Computed values

With r2SCAN+rVV10, we obtain for CdICl2 in P-1, triclinic an in-plane me* of 0.43 m0, a conduction-band density-of-states effective mass of 2.4 m0, an effective density of states for electrons at T = 300 K of 9.6e+19 cm⁻³, an E_CB2 − E_CB1 of 2.40 eV, an effective mass (holes) of 1.6 m0 and an in-plane hole effective mass m*h,∥ of 1.1 m0. Calculations on Ba4Cu3Ag intermetallic in Pmm2, orthorhombic with r2SCAN meta-GGA yield an unscreened intraband plasma energy of 3.14 eV, a minimum unscreened plasma energy over polarizations of 2.68 eV, a lowest plasmon energy ħω_pl of 5.68 eV, a Q_LSP (−ε′/ε″) at 633 nm of 0.73, a solar energy absorption of an opaque layer of 42 % and a visible light transmission (VLT) through a 10 nm film of 48 %. With r2SCAN+U, we obtain for CoAlIrO6 (cobalt aluminum iridium oxide) in P-31c, trigonal a ρ of 6.91 g cm⁻³. With r2SCAN meta-GGA, we obtain for EuMg2Cu9 intermetallic in P63/mmc, hexagonal (remark: metallic, and in good metals electrons carry most of the heat) a B/G of 2.28, a compressional wave velocity of 4.71 km/s, a transverse wave speed cT of 2.48 km/s, a mean acoustic wave velocity of 2.77 km/s, a Debye temperature of 338 K and a minimum lattice contribution to the thermal conductivity of 0.90 W/m-K. With r2SCAN meta-GGA, we obtain for CaRh12B6 (calcium rhodium boride) in R-3m, rhombohedral a Ca 3d PDOS at EF (states/eV/Ca atom) of 0.15, a Rh 4d PDOS at EF (states/eV/Rh atom) of 1.05 and a B 2p PDOS at EF (states/eV/B atom) of 0.14. With r2SCAN meta-GGA, we obtain for TlO3Cl in R3m, rhombohedral a one-third of the trace of the high-frequency dielectric tensor of 3.225, a polarization-averaged long-wavelength refractive index of 1.796 and a double refraction (ne − no) of -0.132. Calculations on the (11-20) surface of Ta5Ga3C in P63/mcm with r2SCAN meta-GGA yield an E_surf of 2.5 J/m2. Calculations on Be2Am2GeO7 in P-421m with r2SCAN meta-GGA yield an electric field gradient (EFG) Vzz at beryllium nuclei of -0.44 ×10²¹ V/m², a ηQ(Be) of 0.55, an abs(CQ) for Be of 0.558 MHz, a highest zero-field quadrupole resonance frequency of the Be nuclei of 0.293 MHz, an electric field gradient (EFG) Vzz at germanium nuclei of 1.98 ×10²¹ V/m² and a ηQ(Ge) of 0.00.